TiS$_3$ [P2$_1$/m, #11] by SevenNet-0+D3(BJ) (machine-learned potential) => volume of the conventional unit cell 139.8 Å³, number of atoms in the cell 8, volume per atom 17.47 Å³
VNbO$_4$ [Pmma, #51] by r²SCAN+D3(BJ) => volume of the conventional unit cell 213.4 Å³, number of atoms in the cell 12
CuSe [P63mc] by DFT (LDA) => volume of the conventional unit cell 75.52 Å³, number of atoms in the cell 4
RbLiZnS$_2$ [C2/c, #15] by optB88-vdW => volume of the conventional unit cell 449.8 Å³, number of atoms in the cell 20
Ta$_5$C$_4$N [I4/m, #87] by DFT (r2SCAN) => volume of the conventional unit cell 220.8 Å³, number of formula units Z 2, volume per atom 11.04 Å³
SrNi$_2$Zn [Pmma, #51] by DFT (r2SCAN) => volume of the conventional unit cell (8 atoms) 147.1 Å³
defect chalcopyrite ZnAl$_2$Te$_4$ by r²SCAN+rVV10 => volume of the conventional unit cell (Z = 2) 425.7 Å³
TiRh$_5$ [Cmmm, #65] by r²SCAN-L => volume of the conventional unit cell 170.2 Å³, number of atoms in the cell 12
PbCdSn2Se4 [P2/m] by DFT (r2SCAN) => volume of the conventional unit cell 214.2 Å³, number of formula units Z 1
Ba$_7$H$_{12}$Br$_2$ [P-6, #174] by DFT (r2SCAN) => volume of the conventional unit cell 428.0 Å³, number of formula units Z 1
BaMg$_5$Hg$_2$ [Immm, #71] by DFT (r2SCAN) => volume of the conventional unit cell (16 atoms) 420.2 Å³
AgGaTe$_2$ [Amm2, #38] by SevenNet-l3i5 (machine-learned potential) => volume of the conventional unit cell (32 atoms) 1030 Å³